Simulation summary

## Bi6ZnO7(PO4)2 [C2], interstitial H
hybrid DFT (HSE06) results
charge-state transition level (1+/1−) referenced to the VBM: 3.31 eV
charge-state transition level (1+/1−) under the CBM: 0.75 eV

## chalcopyrite zinc tin phosphide, P$_\text{Sn}$
r2SCAN with HSE06 band edges results
charge-state transition level (1+/0) referenced to the VBM: 1.26 eV
charge-state transition level (1+/0) under the CBM: 0.41 eV
charge-state transition level (0/1−) referenced to the VBM: 1.54 eV
charge-state transition level (0/1−) under the CBM: 0.13 eV

## weberite-type calcium pyroantimonate, V$_\text{O}$, Wyckoff position 8h (0, 0.09, 0.27)
DD-RSH-CAM results
remark: further charges may be stable
charge-state transition level (2+/0) referenced to the VBM: 3.60 eV
charge-state transition level (2+/0) under the CBM: 1.84 eV

## GaAl4P5 [Imm2], P vacancy, site 2b at 0 0.5 0.75
DD-RSH-CAM results
remark: further charges may be stable
charge-state transition level (3+/1+) referenced to the VBM: 0.47 eV
charge-state transition level (3+/1+) under the CBM: 1.98 eV
charge-state transition level (1+/1−) referenced to the VBM: 1.74 eV
charge-state transition level (1+/1−) under the CBM: 0.71 eV

## SrZn2As2 [P-3m1], C on As's site
r2SCAN with HSE06 band edges results
charge-state transition level (0/1−) referenced to the VBM: 0.01 eV
charge-state transition level (0/1−) under the CBM: 1.13 eV

## Al2CS [I-42d], C on S's site
DD-RSH-CAM results
remark: further charges may be stable
charge-state transition level (4+/2+) referenced to the VBM: 0.52 eV
charge-state transition level (4+/2+) under the CBM: 2.39 eV
charge-state transition level (2+/1−) referenced to the VBM: 1.14 eV
charge-state transition level (2+/1−) under the CBM: 1.77 eV
charge-state transition level (1−/2−) referenced to the VBM: 1.72 eV
charge-state transition level (1−/2−) under the CBM: 1.19 eV

## La$_{2}$Ag$_{2}$O$_{2}$TeSe [P4mm, no. 99], N$_\text{O}$
r2SCAN with HSE06 band edges results
charge-state transition level (0/1−) referenced to the VBM: 0.03 eV
charge-state transition level (0/1−) under the CBM: 2.02 eV

## ZnBeSi$_{2}$N$_{4}$ [I$\bar{4}$, no. 82], V$_\text{Be}$
r2SCAN with HSE06 band edges results
charge-state transition level (1−/2−) referenced to the VBM: 2.04 eV
charge-state transition level (1−/2−) under the CBM: 2.75 eV

## β-germanium nitride [P6$_{3}$/m, no. 176], Si$_\text{N}$, Wyckoff position 6h (0.33, 0.3, 0.25)
hybrid DFT (HSE06) results
charge-state transition level (2+/1+) referenced to the VBM: 1.23 eV
charge-state transition level (2+/1+) under the CBM: 2.47 eV
charge-state transition level (1+/0) referenced to the VBM: 2.98 eV
charge-state transition level (1+/0) under the CBM: 0.72 eV
charge-state transition level (0/1−) referenced to the VBM: 3.23 eV
charge-state transition level (0/1−) under the CBM: 0.47 eV

## Cs$_{3}$LiTi$_{7}$O$_{16}$ [P1, no. 1], F$_\text{O}$, at (0.15, 0.44, 0.23), Wyckoff 1a
hybrid DFT (HSE06) results
remark: further charges may be stable
charge-state transition level (1+/0) referenced to the VBM: 3.78 eV
charge-state transition level (1+/0) under the CBM: 0.78 eV

## stibnite Sb2S3 [Pnma], S vacancy, site 4c at 0.2 0.25 0.31
hybrid DFT (HSE06) results
remark: further charges may be stable
charge-state transition level (2+/0) referenced to the VBM: 1.26 eV
charge-state transition level (2+/0) under the CBM: 0.58 eV

## Ag$_{2}$TeS$_{3}$ [Cc, no. 9], Sb$_\text{Te}$
DD-RSH-CAM results
charge-state transition level (1+/1−) referenced to the VBM: 0.64 eV
charge-state transition level (1+/1−) under the CBM: 1.94 eV